At the r2SCAN meta-GGA level, tetragonal FeNb4Si3 [I4/mcm] shows a Fe–Fe nearest-neighbor distance of 2.45 Å, a Si–Si nearest-neighbor distance of 2.45 Å, a NN Fe–Si separation of 2.46 Å and a NN Nb–Si separation of 2.61 Å.

According to r2SCAN meta-GGA, ScW2Mo8 [C2/m] has a NN W–Mo separation of 2.66 Å, a Mo–Mo nearest-neighbor distance of 2.67 Å and a NN Sc–Mo separation of 2.82 Å.

According to r2SCAN meta-GGA, ScPd6Cu [P4/mmm] has a NN Pd–Cu separation of 2.73 Å, a Pd–Pd nearest-neighbor distance of 2.73 Å and a NN Sc–Pd separation of 2.76 Å.

According to r2SCAN meta-GGA, orthorhombic Ti3B4 [Immm] has a B–B nearest-neighbor distance of 1.77 Å and a NN Ti–B separation of 2.32 Å.

According to r2SCAN meta-GGA, orthorhombic PdSc3S [Cmcm] has a NN Sc–S separation of 2.54 Å and a NN Sc–Pd separation of 2.71 Å.

According to r2SCAN meta-GGA, tetragonal Ru2La5Sb [I4/mcm] has a NN La–Ru separation of 2.86 Å and a NN La–Sb separation of 3.46 Å.

According to r2SCAN meta-GGA, monoclinic UMgPb2O6 [P21/c] has a NN U–O separation of 2.04 Å, a NN Mg–O separation of 2.11 Å and a NN Pb–O separation of 2.45 Å.

According to r2SCAN meta-GGA, MnPd5 [P-62m] has a NN Mn–Pd separation of 2.76 Å and a Pd–Pd nearest-neighbor distance of 2.76 Å.